Simulation summary

Bi2In2Sr2P in C2/m by r2SCAN+rVV10 => unscreened intraband plasma energy 4.39 eV, lowest unscreened intraband plasma energy over electric-field directions 1.09 eV, lowest plasmon excitation energy 11.80 eV, solar absorptance at zero transmittance 43 %, bandwidth of hyperbolic dispersion 0.80 eV
BiPd2Ca5 in I4/mcm by DFT (r2SCAN) => unscreened intraband plasma energy 2.30 eV, lowest unscreened intraband plasma energy over electric-field directions 1.91 eV, lowest plasmon excitation energy 10.47 eV, solar absorptance at zero transmittance 51 %, luminous transmittance of a 10 nm thick film 41 %, bandwidth of hyperbolic dispersion 0.00 eV
TiZrCS in P-6m2 by DFT (r2SCAN) => unscreened intraband plasma energy 2.80 eV, lowest unscreened intraband plasma energy over electric-field directions 2.00 eV, lowest plasmon excitation energy 9.04 eV, solar absorptance at zero transmittance 48 %, luminous transmittance of a 10 nm thick film 39 %, bandwidth of hyperbolic dispersion 0.00 eV
In2Pd3P in Cmcm by DFT (r2SCAN) => unscreened intraband plasma energy 4.64 eV, lowest unscreened intraband plasma energy over electric-field directions 4.19 eV, lowest plasmon excitation energy 11.22 eV, plasmonic quality factor −ε1/ε2 at 633 nm 0.24, solar absorptance at zero transmittance 40 %, luminous transmittance of a 10 nm thick film 30 %
Pt3AuO6 in Cmmm by DFT (r2SCAN) => unscreened intraband plasma energy 2.13 eV, lowest unscreened intraband plasma energy over electric-field directions 1.43 eV, lowest plasmon excitation energy 0.76 eV, transparency bandwidth above the plasmon resonance 0.00 eV, solar absorptance at zero transmittance 64 %, luminous transmittance of a 10 nm thick film 42 %
In2NbTi in P4/mmm by DFT (r2SCAN) => unscreened intraband plasma energy 3.65 eV, lowest unscreened intraband plasma energy over electric-field directions 3.31 eV, lowest plasmon excitation energy 14.30 eV, solar absorptance at zero transmittance 46 %, luminous transmittance of a 10 nm thick film 29 %, bandwidth of hyperbolic dispersion 0.00 eV
IrMg2Sr in Cmcm by DFT (r2SCAN) => unscreened intraband plasma energy 3.98 eV, lowest unscreened intraband plasma energy over electric-field directions 3.55 eV, lowest plasmon excitation energy 7.10 eV, plasmonic quality factor −ε1/ε2 at 633 nm 0.31, solar absorptance at zero transmittance 42 %, luminous transmittance of a 10 nm thick film 32 %
hafnium diarsenide in Pnma by DFT (r2SCAN) => unscreened intraband plasma energy 1.59 eV, lowest unscreened intraband plasma energy over electric-field directions 1.15 eV, lowest plasmon excitation energy 19.82 eV, solar absorptance at zero transmittance 48 %, luminous transmittance of a 10 nm thick film 20 %, bandwidth of hyperbolic dispersion 0.00 eV
ZnAu4Y5 in P4/mmm by DFT (r2SCAN) => unscreened intraband plasma energy 4.57 eV, lowest unscreened intraband plasma energy over electric-field directions 3.93 eV, lowest plasmon excitation energy 12.16 eV, plasmonic quality factor −ε1/ε2 at 633 nm 0.31, solar absorptance at zero transmittance 40 %, luminous transmittance of a 10 nm thick film 45 %
hafnium diphosphide in P4/nmm by DFT (r2SCAN) => unscreened intraband plasma energy 5.19 eV, lowest unscreened intraband plasma energy over electric-field directions 2.39 eV, lowest plasmon excitation energy 20.33 eV, solar absorptance at zero transmittance 46 %, luminous transmittance of a 10 nm thick film 17 %, bandwidth of hyperbolic dispersion 0.26 eV
Au2AgCa3 in P4/mmm by DFT (r2SCAN) => unscreened intraband plasma energy 6.22 eV, lowest unscreened intraband plasma energy over electric-field directions 6.14 eV, lowest plasmon excitation energy 10.62 eV, plasmonic quality factor −ε1/ε2 at 633 nm 0.61, solar absorptance at zero transmittance 30 %, luminous transmittance of a 10 nm thick film 48 %
Al4Zn in I4/m by DFT (r2SCAN) => unscreened intraband plasma energy 11.68 eV, lowest unscreened intraband plasma energy over electric-field directions 11.48 eV, lowest plasmon excitation energy 15.79 eV, plasmonic quality factor −ε1/ε2 at 633 nm 1.1, solar absorptance at zero transmittance 11 %, luminous transmittance of a 10 nm thick film 7 %